1. α-BrHfN: r2SCAN+rVV10 stiffness coefficient c44 12.2 GPa, stiffness coefficient c55 15.2 GPa, stiffness coefficient c66 87.1 GPa
2. monoclinic MgSc₅ (Cm): r²SCAN magnetization M 0.00 μ_B/atom
3. tetragonal BrOSm (P4/nmm): r2SCAN+rVV10 shifted to the HSE06 gap (remark: 4f levels left out) absorption threshold for vertical transitions at α = 1 μm⁻¹ 6.18 eV, computed offset of the absorption onset above the band gap 0.59 eV, absorption threshold for vertical transitions at α = 10 μm⁻¹ 6.33 eV, coefficient of direct absorption for 589 nm light 0.00 per μm, η_max of an ideal 0.5 μm thick solar cell (direct transitions only) 0.0 %
4. LaAc3N4 (Cmmm): r²SCAN g(E_F) 0.032 per eV per atom